At the MACE-MPA-0 (machine-learned potential) level, SmMgPO (space group R-3m) shows a unit cell volume (hexagonal axes, Z = 6) of 441.6 Å³.
At the r2SCAN level, F6HHgNa2 (space group Pnnm, orthorhombic) shows a unit cell volume (20 atoms) of 265.4 Å³.
At the PET-OMat-S (machine-learned potential) level, Pb5S5SeSn (space group Pm, monoclinic) shows a unit-cell volume of 328.4 Å³ and a number of atoms in the cell of 12.
According to r2SCAN, corderoite (Cl2Hg3S2) has a unit cell volume of 741.4 Å³ and a number of atoms in the cell of 28.
According to HSEsol, In18RuMoReO36 (space group P3) has a cell volume of 678.9 Å³ and a number of formula units Z of 1.
According to PBEsol+D3(BJ), ordered Rb0.5Na0.5HCl2 (space group I422, tetragonal) has a unit cell volume of 336.9 Å³, a number of atoms in the cell of 16 and a volume per atom of 21.05 Å³.
According to r2SCAN+rVV10, AgClSb (space group P-3m1, trigonal) has a unit cell volume (6 atoms) of 169.9 Å³.
At the r2SCAN level, FePaSn (space group F-43m, cubic) shows a volume of the unit cell (12 atoms) of 262.7 Å³.